Computed values

According to HSE06 + spin-orbit coupling, holes in In5S5Br (Pmn21) has a highest power factor over relaxation time (300 K) of 5.7 ×10¹⁰ W/(m K² s), a highest power factor over relaxation time (600 K) of 12 ×10¹⁰ W/(m K² s) and a highest power factor over relaxation time (900 K) of 17 ×10¹⁰ W/(m K² s).